Simulation summary

Crystal & Space group & System & Functional & Result \\
\hline
CaCu5 & P6/mmm & on the lattice of YCu5 & AM05 & D(E) averaged from about 0.2 eV below to about 0.2 eV above E$_F$ 0.417 states/eV per atom \\
C54 titanium digermanide & - & (001)-oriented surface, slab thickness = 8.7 Å & GGA-PBEsol & D(E) averaged from about 0.2 eV below to about 0.2 eV above E$_F$ 0.914 states/eV per atom \\
B2 YZn & Pm-3m & +2% biaxial strain in the (001) plane, other dimensions held & GGA-PBE & D(E) averaged from about 0.2 eV below to about 0.2 eV above E$_F$ 1.123 states/eV per atom; Fermi-surface average of v$_F$ 3.001 10⁵ m/s; energy difference ΔE with respect to the unstrained lattice 7.688 meV atom⁻¹; average in-plane stress (tensile positive) 2.712 GPa \\
MgCu2-type SrAl2 & Fd-3m & - & GGA-PBEsol & D(E) averaged from about 0.2 eV below to about 0.2 eV above E$_F$ 0.512 states/eV per atom; directionally averaged bare plasma frequency 5.185 eV; directionally averaged resistivity–mean free path product 12.97 10⁻¹⁶ Ω m² \\